Simulation summary

[r2SCAN with HSE06 band edges] LaTa₃O₉ [Pnma], V_O, Wyckoff 8d, x = 0.03, y = 0.03, z = 0.16, optimal growth conditions for forming this defect: formation energy with Fermi level in mid gap = -2.23 eV
[r2SCAN+rVV10] Cmcm SrSn(010) on I4/mcm CsN3(101): shortest distance across = 2.66 Å, interface dipole = 0.922 eV
[r2SCAN+rVV10 shifted to the HSE06 gap] C10H12N8O4 [C2/c]: refractive index at long wavelengths = 1.81, electronic permittivity = 3.28, refractive index at 589 nm = 1.90, birefringence at long wavelengths = 0.309, birefringence at 589 nm = 0.356, Abbe number = 8.9
[r2SCAN+U shifted to the HSE06 gap] Na₂AgNiF₆ [P2₁/c]: refractive index at long wavelengths = 1.76, electronic permittivity = 3.08, refractive index at 589 nm = 2.37, birefringence at long wavelengths = 0.304, birefringence at 589 nm = 0.921, onset of direct absorption at 1 per μm = 2.04 eV
[GFN1-xTB (tight binding)] TiMoS₃Se [R3m] (remark: doubtful: it relaxed to a cell whose proportions differ from the given one's by over 8%): elastic constant C33 = 80.68 GPa, elastic constant C44 = 1.80 GPa, Poisson's ratio (Hill average) = 0.365
[r2SCAN] La₂RuZn₁₆ [R3m]: unscreened plasma energy of free electrons = 2.76 eV, lowest plasmon = 12.82 eV, plasmonic quality −ε1/ε2 at 633 nm = 0.35, sunlight absorbed by an opaque piece = 34 %, daylight through a 10 nm film = 19 %, width of hyperbolic range = 0.00 eV
[LAK] Ba5SrTi4O14 [Amm2], at 4.5 GPa: mean electron effective mass = 0.70 electron masses
[r2SCAN+D3] scheelite-type CaMoO₄: lattice constant a = 5.204 Å, lattice constant c = 11.318 Å [lab value: a = 5.23, c = 11.44 Å]
[r2SCAN] ScMg₂Ni [I4/mmm]: reflectance (450 nm) = 51 %, reflectance (550 nm) = 52 %, reflectance (633 nm) = 52 %, reflectance (650 nm) = 53 %
[PBEsol] ordered Mg₀.₂₅Cd₀.₂₅Zn₀.₅S [I4̄2m]: lowest optical phonon at the zone centre (negative if imaginary) = 73.51 cm⁻¹, mean electronic relative permittivity = 5.588, long-wavelength refractive index (mean over directions) = 2.364, birefringence (extraordinary less ordinary index) = -0.003
[r2SCAN] Y₃Fe [Cmcm]: states at the Fermi level = 0.70 per eV per atom
[BLYP] zinc blende CuI: calculated least direct gap = 0.93 eV [lab value: band gap 3.06 eV (sphalerite, 298 K)]
[TM] Pd₅AgSi [P4/mmm], Ni_Pd (12-fold site), 1 out of 20: density of states within about 0.4 eV of the Fermi level = 0.688 states/eV per atom
[r2SCAN with HSE06 band edges] orthorhombic CaZrO3 [Pnma], O vacancy, site 4c at 0.46 0.25 0.61, in the growth that favours it most (remark: further charges may be stable): formation energy with Fermi level at valence band top (charge +2) = -6.79 eV, formation energy with Fermi level at valence band top (charge +1) = -3.10 eV, formation energy with Fermi level at valence band top (charge 0) = 1.51 eV
[HSE06] non-crystalline Si₃N₄, Li_Si (remark: this method missed its lab check in oxides; a learned potential made the glass): standard deviation over sites of the vertical level above valence band (charge -2 to -3) = 0.49 eV, standard deviation over sites of the vertical level above valence band (charge -3 to -2) = 0.85 eV
[r2SCAN+rVV10] Th₂IrBr₂ [R3̄m]: formation energy = -1.51 eV per atom
[r2SCAN+rVV10] PaF₅ [I4/m]: energy above hull = 63 meV/atom, cohesive energy = 5.86 eV/atom, density = 6.00 g/cm³, formation energy with spin-orbit coupling = -4.001 eV/atom [lab value: PaF5 (tetragonal, I-42d): density 6.28 g/cm³]
[PBEsol] D022 VPd3 [I4/mmm], +2% biaxial strain in the (001) plane, other dimensions held: calculated band gap = 0.00 eV
[HSE06] Ba2InZrO6 [Fm-3m]: calculated gap of one spin = 6.50 eV
[HSE06] LaOSe [Cmce]: calculated band gap = 1.39 eV
[HSE06] monoclinic HfO2 [P21/c], In on Hf's site next to La on Hf's site (remark: the host may rearrange around In_Hf–La_Hf(+2); the host may rearrange around In_Hf(+1); the host may rearrange around La_Hf(+2)): binding energy (positive if they attract) (Fermi level at the host's own trapped hole's level) = 0.89 eV
[r2SCAN] stannite-type Cu₂CdGeTe₄, P = 1 GPa: lowest optical phonon at the zone centre (negative if imaginary) = 42.11 cm⁻¹
[r2SCAN] Nb₄Co₂In₅ [P2/m]: states at the Fermi level = 0.35 per eV per atom
[r2SCAN] Ba₂Pt₆InAs [R3̄m]: electrons per atom (filled shells, Ba 5p) = 6.0, band centre from the Fermi level (filled shells, Ba 5p) = -13.74 eV, electrons per atom (filled shells, Pt 5d) = 9.1, band centre from the Fermi level (filled shells, Pt 5d) = -3.02 eV, electrons per atom (filled shells, In 5s) = 1.2, band centre from the Fermi level (filled shells, In 5s) = -6.69 eV
[r2SCAN with spin–orbit coupling] HfTiCoRh [F4̄3m]: spin magnetisation = 0.33 T
[r2SCAN] CaPtZn₃ [Cmcm]: states at the Fermi level = 0.35 per eV per atom
[r2SCAN+rVV10, against HSE06's band edges] wurtzite CdTe, Bi_Te: defect's acceptor level, above the valence-band top = 0.68 eV, defect's deepest level, from the nearer band edge = 0.68 eV
[r2SCAN with spin–orbit coupling] ordered GeTe₀.₅S₀.₅ [P2₁/m], electrons in the conduction band (remark: The undoped crystal's own electrons and holes change the coefficient by 10 μV/K or more up to 10¹⁸ per cm³ at 600 K and up to 10¹⁹ at 900 K, and the second set's often at heavier doping and lower temperature too. Those values, of which some even have their sign reversed, hang on the gap, and on giving electrons and holes the same relaxation time. r2SCAN usually makes a gap too narrow. HSE06 gives these bands a gap of 0.83 eV): Seebeck coefficient at 600 K (doping 1e+18 per cm³) = -518 μV/K, Seebeck coefficient at 600 K (doping 1e+19 per cm³) = -370 μV/K, Seebeck coefficient at 600 K (doping 1e+20 per cm³) = -206 μV/K, Seebeck coefficient at 600 K (doping 1e+21 per cm³) = -116 μV/K
[r2SCAN] hexagonal Th₂Fe₇: magnetisation = 1.25 T, spin polarisation at Fermi level = -41 % [lab value: saturation moment per atom 1.07 μB (Ce2Ni7 type, 0 K)]
[r2SCAN] PdAu₃Zn₈ [P1]: formation energy = -0.18 eV per atom
[r2SCAN+rVV10] C18H16Cl2 [P-1]: calculated band gap = 3.24 eV
[r2SCAN with the coupling to phonons] ScIn2S4 [Imma], spin-orbit: if heavy: Sommerfeld coefficient γ in r2SCAN, with any correction for spin-orbit coupling = 14.11 mJ/(mol K²)